Computed values

Ca2 P1 Pt1 (Amm2, No. 38) by DFT-r2SCAN => unit cell volume (8 atoms) 183.5 Å³
Hf2 S5 Se3 Sn2 (Cm, No. 8) by r2SCAN+D3(BJ) => unit cell volume 578.3 Å³, number of formula units Z 2, volume per atom 24.10 Å³
PbLu2Se4 (P2/m) by r2SCAN+rVV10 => unit cell volume (7 atoms) 198.7 Å³
cotunnite-type calcium hydride by DFT-PBEsol => unit cell volume (12 atoms) 136.8 Å³
LaGaSbBi (C2221) by PET-OMat-S (machine-learned potential) => unit cell volume 470.0 Å³, number of atoms in the cell 16
Ge1 Si7 Zr8 (C2, No. 5) by DFT-r2SCAN => unit cell volume 568.0 Å³, number of atoms in the cell 32
clinopyroxene NaGe2VO6 by DFT-r2SCAN => unit cell volume 462.0 Å³, number of formula units Z 4
Cd2SSe (I212121) by PET-OMAD-S (machine-learned potential) => unit cell volume 843.8 Å³, number of formula units Z 8, volume per atom 26.37 Å³
Ti3Sn (Pm-3m) by DFT-PBEsol => unit cell volume 69.57 Å³, number of formula units Z 1
MnGa2SbO8 (Cmmm) by PET-OMat-S (machine-learned potential) => unit cell volume (Z = 2) 258.1 Å³
O4 Sb1 Sc1 (I41/a, No. 88) by r2SCAN+rVV10 => unit cell volume 563.5 Å³, number of formula units Z 8
trigonal selenium by PBE+D3+SOC (remark: doubtful: it relaxed to a cell whose proportions differ from the given one's by over 8%) => unit cell volume 74.70 Å³, number of atoms in the cell 3
Ba4 Ge1 P1 (P4/mmm, No. 123) by MACE-MPA-0 (machine-learned potential) => unit cell volume (Z = 1) 240.2 Å³
SmCrTeO6 (P-31c) by PBE+U => unit cell volume 237.2 Å³, number of formula units Z 2
wurtzite indium(III) antimonide (P63mc, No. 186) by DFT-PBEsol => unit cell volume (4 atoms) 140.5 Å³
As1 Nb1 P1 Ta1 (Imm2, No. 44) by DFT-r2SCAN => unit cell volume 133.3 Å³, number of formula units Z 2
Ge2 Pb8 Si1 Sn1 (I4/mmm, No. 139) by SevenNet-l3i5 (machine-learned potential) => unit cell volume 759.5 Å³, number of formula units Z 2
Mg4CuGaO6 (P2/m) by SevenNet-l3i5 (machine-learned potential) => unit cell volume 118.8 Å³, number of formula units Z 1
In1 K1 Se4 Ta1 Tl1 (I222, No. 23) by N12 => unit cell volume (Z = 2) 496.9 Å³
rock-salt aluminum arsenide (Fm-3m, No. 225) by SevenNet-0 (machine-learned potential) => unit cell volume 148.5 Å³, number of formula units Z 4
CsCl-type cobalt monosilicide by DFT-PBE => unit cell volume 21.52 Å³, number of formula units Z 1
O4 Si1 Sn1 (P21/c, No. 14) by PET-MAD-S 1.6 (machine-learned potential) => unit cell volume 117.2 Å³, number of formula units Z 2
Co1 Fe4 (Fmmm, No. 69) by MACE-MPA-0 (machine-learned potential) => unit cell volume (Z = 4) 235.4 Å³
Ga1 Hf1 Ti1 Zn1 (I-4m2, No. 119) by PET-MAD-S 1.6 (machine-learned potential) => unit cell volume 132.4 Å³, number of atoms in the cell 8
B1 Co2 Fe1 (Pnma, No. 62) by DFT-r2SCAN => unit cell volume 152.0 Å³, number of atoms in the cell 16
Pb1 Pu1 Rb2 Te4 (P2/m, No. 10) by r2SCAN+rVV10 => unit cell volume (Z = 1) 310.1 Å³
zinc(II) sulfide (ZnS) (P63/mmc, No. 194) by DFT-r2SCAN => unit cell volume (4 atoms) 65.64 Å³
Hg4 Se1 Te4 Zn1 (R3m, No. 160) by DFT-PBEsol => unit cell volume (hexagonal axes) 963.7 Å³, number of atoms in the cell 30
Cd3 Ge5 Se2 Te6 (Cm, No. 8) by DFT-PBEsol => unit cell volume 809.3 Å³, number of formula units Z 2
P2 Ru3 Ti1 (Pmc21, No. 26) by DFT-r2SCAN => unit cell volume (12 atoms) 160.7 Å³
K3 Ni1 O2 (P42/mnm, No. 136) by DFT-r2SCAN => unit cell volume 252.4 Å³, number of atoms in the cell 12
bismuth disulfide (BiS2) (C2/m, No. 12) by rev-vdW-DF2 => unit cell volume (12 atoms) 318.8 Å³